Ca4Al5Si6 (space group Cmc21) was studied in DFT (r2SCAN), where its elastic constant C<sub>44</sub> equals 39.6 GPa, its elastic constant C<sub>55</sub> equals 39.3 GPa and its elastic constant C<sub>66</sub> equals 55.0 GPa.
Within DFT (r2SCAN), TiPTe (space group Immm) is found to have an elastic constant C<sub>44</sub> of 42.1 GPa, an elastic constant C<sub>55</sub> of 98.8 GPa and an elastic constant C<sub>66</sub> of 49.6 GPa.
Fe<sub>4</sub>S<sub>5</sub> (space group P4/n) was studied in r2SCAN+rVV10, where its elastic constant C<sub>11</sub> equals 66.3 GPa, its elastic constant C<sub>12</sub> equals 21.6 GPa, its elastic constant C<sub>13</sub> equals 12.8 GPa, its elastic constant C<sub>33</sub> equals 26.9 GPa, its elastic constant C<sub>44</sub> equals 11.0 GPa and its elastic constant C<sub>66</sub> equals 28.3 GPa.